Simulation summary

With r²SCAN, we obtain for MgZn2-type ErRe2 a ΔH_f of -0.32 eV atom⁻¹. Calculations on monoclinic YAu8Sc7S16 (#6) with r²SCANh yield a high-frequency relative permittivity of 7.62, a wavenumber of the lowest optical phonon at the Γ point of 39 cm^-1 and a maximum zone-center phonon frequency with LO-TO splitting of 403 cm^-1. Calculations on monoclinic Pb3Sn3Se2Te4 (#12) (biaxially strained by -1.5% in the (010) plane) with r²SCAN yield a computed band gap E_g of 0.24 eV. Calculations on rhombohedral CoIn(BO3)2 (#148) with r²SCAN+U yield a ΔE_hull of 29 meV atom⁻¹ and a density of 5.31 g/cm3. With r²SCAN, we obtain for tetragonal MoCr3Pd12 (#123) a computed band gap E_g of 0.00 eV. Calculations on tetragonal ordered ZnSn0.5Si0.5P2(101) (#82) (outermost layer half a layer of Zn, subsurface P, from the bulk band edges) with r²SCAN yield an E_vac − E_CBM of 3.71 eV. With r²SCAN, we obtain for triclinic V2Ni13 (#2) an EFG tensor eigenvalue V_zz for V of 1.32 ×10²¹ V/m², a vanadium electric field gradient (EFG) asymmetry parameter of 0.12, a magnitude of C_Q(V) of 1.66 MHz and a V NQR frequency ν_NQR (highest line) of 0.354 MHz. Calculations on monoclinic HfMoSe4 (#12) with r²SCAN yield a DOS within ~0.2 eV of E_F of 0.296 states/eV per atom, a spin polarization near E_F of 91.51 % and a maximum site-projected spin moment of 1.767 Bohr magnetons. Calculations on Cu4GeP10 (R3m) with r²SCAN yield an energy spacing of the two uppermost valence bands of 0.08 eV. With r²SCAN+rVV10, we obtain for amorphous Si54Al24Y22 oxynitride with 18% N (remark: a learned potential made the glass; this method failed its lab check; its conductivities tend to be low) an AF thermal conductivity at 600 K of 1.07 W/m-K. Calculations on orthorhombic Ba7Sn3N2 (#65) with r²SCAN yield an Im ε_inter at ħω = 0.5 eV of 7.7, an Im ε_inter at ħω = 0.75 eV of 8.4, an Im ε_inter at ħω = 1 eV of 8.3, an Im ε_inter at ħω = 1.25 eV of 13, an Im ε_inter at ħω = 1.5 eV of 15 and an Im ε_inter at ħω = 2 eV of 12. Calculations on a bilayer with WSi2N4 on top of MgAl2S4 with r²SCAN+rVV10 yield an interlayer binding energy of 16.1 meV/Å^2, an interlayer distance d of 3.23 Å and an interface dipole of -0.0778 eV.